First-principles data

Crystal	Space group	Method	Remark	Result
Y6AsP4Bi	#12	PBEsol	-	unit cell volume 565.8 Å³; number of atoms in the cell 24
NiAs-type palladium antimonide	-	r2SCAN	-	unit-cell volume 82.52 Å³; number of atoms in the cell 4
MgCdZn2O4	#8	PBEsol	-	unit cell volume 206.0 Å³; number of atoms in the cell 16; volume per atom 12.88 Å³
GaAlAsP	#24	PBEsol	-	cell volume V 344.0 Å³; number of formula units Z 4
AgSbS2 (silver antimony sulfide)	#148	PBEsol	-	volume of the conventional unit cell (hexagonal axes, 72 atoms) 1564 Å³; volume per atom 21.72 Å³
VNi	#129	r2SCAN	-	conventional cell volume 47.31 Å³; number of atoms in the cell 4
AgZn2BS4	#121	r²SCANh	-	cell volume 285.9 Å³; number of atoms in the cell 16
FePt (iron platinum)	#166	MEAM (force field)	-	unit cell volume (hexagonal axes) 81.03 Å³; number of formula units Z 3
Li2BaCaBi2	#164	r²SCAN+rVV10	-	unit-cell volume 173.9 Å³; number of formula units Z 1; volume per atom 28.98 Å³
Ag21Cd3Si7BO32	#146	r2SCAN	-	unit cell volume (hexagonal axes, Z = 3) 2500 Å³
pyrophanite (TiMnO3)	-	MACE-MPA-0 (machine-learned potential)	not the ground state	cell volume V (hexagonal axes, 30 atoms) 342.7 Å³
PbIrBr6	#12	r²SCAN+rVV10	-	conventional cell volume 526.4 Å³; number of atoms in the cell 16